a-Si40N40O20, Sn on the Si site, average over sites; HSE (remark: this method failed its lab check in oxides; a learned potential made the glass; the carrier often lies away from the defect); (+1/0) CTL above the VBM: 0.43 eV; (+1/0) CTL below the CBM: 4.25 eV
TiP2O6F2 [P-3m1], free-standing 2D crystal, 2L; mTASK; electron effective mass: 1.14 m₀
Zn5Dy [P6/mmm]; r²SCAN; phonon-limited resistivity at 300 K along the most conductive direction (r2SCAN, with any spin-orbit correction): 13.10 micro-ohm cm
Ag2PO3F [C2/c]; r2SCAN shifted to the HSE06 gap; refractive index extrapolated to infinite wavelength: 1.79; optical permittivity ε_opt: 3.20; refractive index at a wavelength of 589 nm: 1.82; long-wavelength refractive-index anisotropy: 0.028; 589 nm birefringence: 0.031; direct absorption onset at α = 1 μm⁻¹: 3.48 eV
diamond (C), substitutional Sn atom adjacent to a substitutional P atom; HSE (remark: P_C–Sn_C(-1) may not be converged); (+1/-1) CTL above the VBM: 4.21 eV; (+1/-1) CTL below the CBM: 1.09 eV
AcCs5O4 [C2/m]; r2SCAN+rVV10; number of electrons in occupied 2p states per O atom: 5.2; DOS-weighted average of E − E_VBM over occupied O 2p states: -0.83 eV
WMgO4 [C2/c], free-standing 2D crystal, 1-layer slab; HSE06+D3; cleavage energy E_cl: 0.3 J/m2
beta-KSiH3; r²SCAN; one-dimensional rms displacement of K atoms at 298 K: 0.167 angstrom; one-dimensional rms displacement of Si atoms at 298 K: 0.156 angstrom; one-dimensional rms displacement of H atoms at 298 K: 0.214 angstrom
VLiP2O7 [P2_1]; r2SCAN+U and HSE06; elastic stiffness C46: -13.5 GPa
NiMnO3H [Cmc2_1]; r2SCAN+U shifted to the HSE06 gap; refractive index extrapolated to infinite wavelength: 2.04; optical permittivity ε_opt: 4.16; refractive index at a wavelength of 589 nm: 2.10; long-wavelength refractive-index anisotropy: 0.226; 589 nm birefringence: 0.259; ν_d: 24
ZnPdZr [Cmcm]; r²SCAN; spectral extent of optical hyperbolicity: 0.00 eV; mean ε2 over 800–2500 nm (interband only, no Drude term): 35
MnGa2Se3S [P1]; r²SCAN; bandgap pressure coefficient α_P: 52.8 meV/GPa; calculated slope of E_g versus the natural logarithm of volume: -2.12 eV; calculated hydrostatic deformation potential of the lowest direct gap (dE/d ln V): -2.54 eV; logarithmic volume derivative of the magnetic moment: 0.06; K: 40.1 GPa